Simulation summary

* Sc4BiTe3 in Pmmm: PET-OMat-S (machine-learned potential) unit cell volume 208.7 Å³, number of atoms in the cell 8
* AgSrBa in No. 61: r²SCAN unit cell volume (24 atoms) 1027 Å³, volume per atom 42.81 Å³
* GaAl2C in R-3m: r²SCAN unit cell volume (hexagonal axes, 12 atoms) 175.8 Å³
* Hg<sub>2</sub>PI<sub>2</sub> in No. 2: r2SCAN+D3(BJ) unit cell volume 328.0 Å³, number of formula units Z 2, volume per atom 32.80 Å³
* Ba4YIr3O12 in C2/m: r²SCAN unit cell volume (40 atoms) 585.6 Å³
* AlCu<sub>2</sub>La in No. 194: MS0 unit cell volume 156.4 Å³, number of formula units Z 2
* Al<sub>6</sub>PdCa in No. 123: r²SCAN unit cell volume (Z = 1) 154.4 Å³, volume per atom 19.30 Å³
* CaBa<sub>3</sub> in No. 65: r²SCAN unit cell volume 471.7 Å³, number of formula units Z 2
* HfBaS<sub>3</sub> in No. 156: LDA unit cell volume 118.2 Å³, number of formula units Z 1
* LuFe2O4 in P2/m: r2SCAN+U unit cell volume 172.6 Å³, number of formula units Z 2
* In<sub>5</sub>PAs<sub>4</sub> in No. 119: MACE-MPA-0 (machine-learned potential) unit cell volume 581.1 Å³, number of atoms in the cell 20
* SiGe<sub>3</sub>N<sub>4</sub>O<sub>2</sub> in No. 1: SevenNet-0 (machine-learned potential) unit cell volume 137.2 Å³, number of formula units Z 1
* SbS<sub>2</sub> in No. 4: r2SCAN+rVV10 unit cell volume 577.2 Å³, number of formula units Z 8
* Dy3V4Ni9C2 in P6/mmm: GGA-PBE unit cell volume (18 atoms) 240.8 Å³
* SiCO<sub>4</sub> in No. 82: PBE0 unit cell volume 125.9 Å³, number of atoms in the cell 12
* V<sub>5</sub>Nb in No. 164: r²SCAN unit cell volume 84.62 Å³, number of atoms in the cell 6